Computed values

Task: estimate the r2SCAN result for Ta$_{2}$O$_{3}$F$_{4}$ [P4/mbm].
Answer: unit cell volume 232.9 Å³ and number of atoms in the cell 18